Computed values

| Compound | Symmetry | Theory | Remark | Result |
|---|---|---|---|---|
| PbSi5C4Ge2 | P3m1, #156 | MS1 | - | cell volume (12 atoms) 176.9 Å³; volume per atom 14.74 Å³ |
| La2NiMn5O12 | Immm, #71 | DFT (r2SCAN) | - | volume of the conventional unit cell 438.0 Å³; number of formula units Z 2 |
| Ho5Rh3 | P63/mcm, #193 | DFT (r2SCAN) | - | unit-cell volume (16 atoms) 360.2 Å³ |
| Cs2SrCdCl6 | Fm-3m, #225 | DFT (PBEsol) | - | cell volume V (40 atoms) 1258 Å³; volume per atom 31.45 Å³ |
| BaCaAu2Zn2 | P-3m1, #164 | DFT (r2SCAN) | - | volume of the unit cell 147.9 Å³; number of formula units Z 1 |
| BiSbTe3 | P3m1 | r²SCAN+D3(BJ) | - | unit cell volume (15 atoms) 506.8 Å³; volume per atom 33.79 Å³ |
| Sn5Se6 | C2/m, #12 | SevenNet-l3i5 (machine-learned potential) | - | volume of the unit cell (22 atoms) 634.1 Å³; volume per atom 28.82 Å³ |
| Na6I5Cl | C2/m, #12 | r²SCAN+rVV10 | - | unit cell volume (Z = 2) 740.9 Å³ |
| Sr4Pt | Pm-3m, #221 | DFT (r2SCAN) | - | unit cell volume (Z = 1) 222.4 Å³ |
| Cd2SSe | R3m, #160 | DFT-LDA | - | cell volume (hexagonal axes, 12 atoms) 303.8 Å³ |
| V2MnSi | Fm-3m | PET-OMat-S (machine-learned potential) | - | unit cell volume (Z = 4) 200.4 Å³ |
| RbKPt | P4/nmm, #129 | r²SCAN+rVV10 | - | unit cell volume (Z = 2) 201.4 Å³ |
| Li2ZnCdIn2Se6 | P1, #1 | PET-OMAD-S (machine-learned potential) | - | unit cell volume 306.1 Å³; number of formula units Z 1 |
| hexagonal graphite (C) | - | rVV10 | - | volume of the unit cell (4 atoms) 35.55 Å³; volume per atom 8.887 Å³ |
| CrVO4-type InPO4 | Cmcm, #63 | DFT (PBE) | - | cell volume (24 atoms) 304.8 Å³ |
| CuPt-ordered InGaP2 | R3m, #160 | DFT (PBE) | - | cell volume V (hexagonal axes) 283.6 Å³; number of atoms in the cell 12 |
| InGa2Sn | P4/mmm | DFT (r2SCAN) | - | volume of the unit cell 90.43 Å³; number of atoms in the cell 4; volume per atom 22.61 Å³ |
| W2Mo2Se7Te | Pm, #6 | GFN1-xTB (tight binding) | doubtful: it relaxed to a cell whose proportions differ from the given one's by over 8% | conventional cell volume (12 atoms) 231.8 Å³ |
| Ir2PtPdSi4 | Pm | PET-OMat-S (machine-learned potential) | - | unit cell volume (Z = 1) 118.8 Å³ |
| Cd2Zn2S3Te | Pmm2, #25 | PET-OMat-S (machine-learned potential) | - | volume of the unit cell 202.3 Å³; number of formula units Z 1 |
| TlBrCl4 | C2/c, #15 | r²SCAN+rVV10 | - | unit cell volume (Z = 4) 783.6 Å³ |
| Zr2Ni | I4/mcm, #140 | PET-OMat-S (machine-learned potential) | - | volume of the conventional unit cell 221.4 Å³; number of atoms in the cell 12; volume per atom 18.45 Å³ |
| Cs2MgC2O6 | R-3m | DFT (PBEsol) | doubtful: it relaxed to a cell whose proportions differ from the given one's by over 8% | unit-cell volume (hexagonal axes) 508.9 Å³; number of atoms in the cell 33 |
| wurtzite InSb | - | vdW-DF3-opt2 | - | volume of the unit cell (4 atoms) 141.9 Å³; volume per atom 35.47 Å³ |
| Ti2NbIr5 | Pbam, #55 | DFT (r2SCAN) | - | conventional cell volume 239.8 Å³; number of atoms in the cell 16 |
| MgZn2O3 | P3m1, #156 | DFT (r2SCAN) | - | volume of the unit cell 141.7 Å³; number of formula units Z 2 |
| Au5In | P4/mmm, #123 | PET-OMat-S (machine-learned potential) | - | volume of the unit cell (Z = 1) 113.7 Å³ |
| Fe4CoPd2Ni | P4/mmm, #123 | MACE-MPA-0 (machine-learned potential) | - | conventional cell volume 102.2 Å³; number of formula units Z 1; volume per atom 12.77 Å³ |
| ScAlGeSe | I-4m2, #119 | SevenNet-0 (machine-learned potential) | - | unit cell volume 321.0 Å³; number of formula units Z 4 |
| Tl2ZrBr6 | C2/m, #12 | hybrid DFT (HSE06) | - | volume of the conventional unit cell 639.1 Å³; number of formula units Z 2 |
| VCl3 | P-1, #2 | r²SCAN+U+rVV10 | - | cell volume V 184.8 Å³; number of formula units Z 2; volume per atom 23.10 Å³ |
| InGaO3 | R-3, #148 | SevenNet-l3i5+D3(BJ) (machine-learned potential) | - | cell volume (hexagonal axes, Z = 6) 342.3 Å³; volume per atom 11.41 Å³ |